Calculated properties

We ran r2SCAN meta-GGA on SrTh(CN2)3 in R3 and found that its Th NQCC (absolute value) is 2247 MHz, its highest NQR transition frequency for Th is 674 MHz, its principal component of the electric field gradient at the carbon site is -4.06 ×10²¹ V/m² and its asymmetry parameter of the electric field gradient at C is 0.09.